crystal & space group & theory & result \\
\hline
Al₅P₂As₃ & R3m & r2SCAN meta-GGA & volume of the conventional unit cell (hexagonal axes) 657.6 Å³; number of formula units Z 3 \\
B₂Al₄AsSb₅ & P3m1 & vdW-DF3-opt1 & volume of the unit cell (12 atoms) 293.7 Å³; volume per atom 24.48 Å³ \\
CdZn₂O₃ & P3m1 & r2SCAN meta-GGA & conventional cell volume (12 atoms) 159.1 Å³ \\
Ag2HgGeS4 & I-42m & MACE-MPA-0 (machine-learned potential) & unit-cell volume (16 atoms) 382.6 Å³ \\
ScTe & P6₃/mmc & r²SCAN+rVV10 & unit-cell volume (8 atoms) 200.6 Å³ \\
RbK₂UCl₆ & R3 & r²SCAN+U & conventional cell volume (hexagonal axes) 1075 Å³; number of atoms in the cell 30 \\
HgZnO2 & R-3m & DFT-LDA & cell volume (hexagonal axes) 152.4 Å³; number of formula units Z 3; volume per atom 12.70 Å³ \\
Th₂GeN₆Te & R-3 & r2SCAN meta-GGA & unit cell volume (hexagonal axes, 30 atoms) 372.0 Å³ \\